{"compound": "HfSiC2", "space_group": "P3m1", "method": "PET-OMAD-S (machine-learned potential)", "cell volume V (8 atoms) [Å³]": 104.1}
{"compound": "Mg6SeO5", "space_group": "P31m, no. 157", "method": "BLYP", "cell volume V (12 atoms) [Å³]": 174.4}